Compound; Symmetry; Theory; Atomic volume [Å3/atom]
ScRhCu₂; P3, No. 143; r2SCAN; 14
Rb₂MnGeCl₆; Fm3̄m, No. 225; r2SCAN+U+rVV10; 27
In₃PS₄; I4̄3m, No. 217; r2SCAN; 27
CsRbGeBrCl₃; Imm2, No. 44; HISS; 35